Simulation summary

Task: estimate the PET-OMat-S (machine-learned potential) result for Sc2InAlN4 in Cmmm.
Answer: lowest zone-centre optic mode frequency (negative when imaginary) 125.3 1/cm

Task: estimate the r²SCAN result for ZnB2S4 in I-4 (temperature: 300, carriers: holes, doping: 19).
Answer: longitudinal modulus used as AMSET input 161 GPa

Q: What does r²SCAN give for RbSeO2F in Cc?
A: The formation energy per atom is -1.65 eV atom⁻¹.

Task: estimate the r²SCAN result for CdRu2O4 in I41/amd.
Answer: ρ_calc 7.61 g cm⁻³, E_hull (compound itself excluded from the hull) 120 meV per atom, E_coh 4.58 eV atom⁻¹ and N(EF) 0.22 per eV per atom